Computed values

[DFT (r2SCAN)] Ti5Sn2N3 [R-3m, No. 166], dilute P impurity: heat of solution of P on N's site = -0.82 eV, heat of solution of P on N's site at saturation = 1.57 eV, change of volume by one atom of P on N's site = 13.0 Å³